Cd5 In9 Ni21 Sb7 (P-6, no. 174) by r2SCAN meta-GGA → unit cell volume 714.4 Å³, number of formula units Z 1
S1 Se1 Sn1 Zn1 (P3m1, no. 156) by DFT-LDA → unit cell volume (Z = 1) 103.1 Å³
Sm (P63/mmc, no. 194) by CHGNet 0.3.0 (machine-learned potential) → unit cell volume 68.40 Å³, number of atoms in the cell 2, volume per atom 34.20 Å³
As2 Cu1 Li2 Ru1 (P4/nmm, no. 129) by r2SCAN+rVV10 → unit cell volume 189.2 Å³, number of atoms in the cell 12
V2GeSn (P3m1) by DFT (PBEsol) → unit cell volume (4 atoms) 74.97 Å³
SrLaNiO4 (Cmcm) by PW91 → unit cell volume (28 atoms) 368.7 Å³
Cl6 Ti1 Zn1 (R-3, no. 148) by DFT (PBEsol) → unit cell volume (hexagonal axes) 509.9 Å³, number of atoms in the cell 24
Cd6 Mg1 Te7 (R3m, no. 160) by SOGGA11 → unit cell volume (hexagonal axes) 1606 Å³, number of atoms in the cell 42
Ag2 Cl3 K1 (Immm, no. 71) by r2SCAN+rVV10 → unit cell volume 292.8 Å³, number of atoms in the cell 12
C5H4N2O3Te2 (P-1) by r2SCAN+D3(BJ) → unit cell volume (Z = 2) 438.9 Å³
Co2 Eu1 Ge2 (I4/mmm, no. 139) by DFT (PBE) → unit cell volume (10 atoms) 167.3 Å³
Bi4 La1 Mg4 Na1 (P2/m, no. 10) by PET-OMat-S+D3(BJ) (machine-learned potential) → unit cell volume 297.7 Å³, number of formula units Z 1, volume per atom 29.77 Å³
elpasolite Rb2NaCrF6 by SevenNet-0 (machine-learned potential) → unit cell volume (Z = 4) 633.9 Å³
ScZn3 (P63/mmc) by r2SCAN meta-GGA → unit cell volume 128.6 Å³, number of atoms in the cell 8, volume per atom 16.07 Å³
Hg2SSe (I-42d) by r2SCAN meta-GGA (remark: doubtful: two programs disagree under PBEsol) → unit cell volume 443.8 Å³, number of atoms in the cell 16
InAl3PSb3 (R3m) by MS0 → unit cell volume (hexagonal axes) 688.5 Å³, number of formula units Z 3